When triclinic SnF3 (P-1) is calculated with r2SCAN+rVV10, the number of electrons in occupied 5s states per Sn atom is 1.1, the normalized first moment of the occupied Sn 5s projected density of states about the VBM is -4.04 eV, the number of electrons in occupied 5p states per Sn atom is 0.7, the normalized first moment of the occupied Sn 5p projected density of states about the VBM is -4.64 eV, the number of electrons in occupied 2p states per F atom is 5.6 and the normalized first moment of the occupied F 2p projected density of states about the VBM is -4.20 eV.
We ran r2SCAN+rVV10 on tetragonal Fr3Cu2Cl6 (I4/mmm) and found that its number of electrons in occupied 3d states per Cu atom is 9.6, its centroid of the occupied Cu 3d PDOS (E_F = 0) is -1.55 eV, its number of electrons in occupied 3p states per Cl atom is 5.7 and its centroid of the occupied Cl 3p PDOS (E_F = 0) is -2.78 eV.
We ran r²SCAN on orthorhombic Yb3Cu6Sn5 (Immm) and found that its number of electrons in occupied 5s states per Sn atom is 1.3, its centroid of the occupied Sn 5s PDOS (E_F = 0) is -7.78 eV, its number of electrons in occupied 5p states per Sn atom is 3.0 and its centroid of the occupied Sn 5p PDOS (E_F = 0) is -2.98 eV.
We ran r²SCAN on hexagonal YWGe3 (P63/mmc) and found that its number of electrons in occupied 4d states per Y atom is 2.0, its centroid of the occupied Y 4d PDOS (E_F = 0) is -3.83 eV, its number of electrons in occupied 5d states per W atom is 5.2, its centroid of the occupied W 5d PDOS (E_F = 0) is -3.19 eV, its number of electrons in occupied 4s states per Ge atom is 1.3 and its centroid of the occupied Ge 4s PDOS (E_F = 0) is -9.74 eV.
When monoclinic C7H4F2O2 (P21/c) is calculated with r2SCAN+rVV10, the number of electrons in occupied 2p states per C atom is 2.6, the normalized first moment of the occupied C 2p projected density of states about the VBM is -4.92 eV, the number of electrons in occupied 1s states per H atom is 0.6, the normalized first moment of the occupied H 1s projected density of states about the VBM is -5.90 eV, the number of electrons in occupied 2p states per O atom is 4.7 and the normalized first moment of the occupied O 2p projected density of states about the VBM is -4.11 eV.
When orthorhombic Yb2Co3Ga9 (Cmcm) is calculated with r²SCAN, the number of electrons in occupied 5d states per Yb atom is 2.3, the centroid of the occupied Yb 5d PDOS (E_F = 0) is -3.63 eV, the number of electrons in occupied 4f states per Yb atom is 13.7, the centroid of the occupied Yb 4f PDOS (E_F = 0) is -0.34 eV, the number of electrons in occupied 3d states per Co atom is 8.0 and the centroid of the occupied Co 3d PDOS (E_F = 0) is -1.46 eV.
We ran r²SCAN on cubic Ti6IrBi (Pm-3) and found that its number of electrons in occupied 3d states per Ti atom is 3.0, its centroid of the occupied Ti 3d PDOS (E_F = 0) is -1.29 eV, its number of electrons in occupied 5d states per Ir atom is 7.9, its centroid of the occupied Ir 5d PDOS (E_F = 0) is -2.99 eV, its number of electrons in occupied 6s states per Bi atom is 1.6 and its centroid of the occupied Bi 6s PDOS (E_F = 0) is -12.29 eV.
When rhombohedral KGdNb6Cl18 (R3) is calculated with r2SCAN+rVV10, the number of electrons in occupied 3p states per K atom is 6.0, the normalized first moment of the occupied K 3p projected density of states about the VBM is -14.26 eV, the number of electrons in occupied 5d states per Gd atom is 1.6, the number of electrons in occupied 4f states per Gd atom is 7.1, the normalized first moment of the occupied Gd 4f projected density of states about the VBM is -5.59 eV and the number of electrons in occupied 4d states per Nb atom is 3.8.
We ran r²SCAN on cubic LiRhZnSn (F-43m) and found that its number of electrons in occupied 4d states per Rh atom is 8.7, its centroid of the occupied Rh 4d PDOS (E_F = 0) is -2.52 eV, its number of electrons in occupied 3d states per Zn atom is 10, its centroid of the occupied Zn 3d PDOS (E_F = 0) is -7.50 eV, its number of electrons in occupied 5s states per Sn atom is 1.4 and its centroid of the occupied Sn 5s PDOS (E_F = 0) is -8.27 eV.
When BaIrPdGe2 (I-4m2) is calculated with r²SCAN, the number of electrons in occupied 4s states per Ge atom is 1.6, the centroid of the occupied Ge 4s PDOS (E_F = 0) is -8.97 eV, the number of electrons in occupied 4p states per Ge atom is 3.1 and the centroid of the occupied Ge 4p PDOS (E_F = 0) is -3.46 eV.
When tetragonal Hf2Rh5GaB2 (P4/mbm) is calculated with r²SCAN, the number of electrons in occupied 4p states per Ga atom is 2.3, the centroid of the occupied Ga 4p PDOS (E_F = 0) is -4.02 eV, the number of electrons in occupied 2p states per B atom is 2.5 and the centroid of the occupied B 2p PDOS (E_F = 0) is -5.01 eV.
When orthorhombic KNiPaO4 (Imma) is calculated with r2SCAN+U, the number of electrons in occupied 5f states per Pa atom is 1.6, the normalized first moment of the occupied Pa 5f projected density of states about the VBM is -1.61 eV, the number of electrons in occupied 2p states per O atom is 4.8 and the normalized first moment of the occupied O 2p projected density of states about the VBM is -2.08 eV.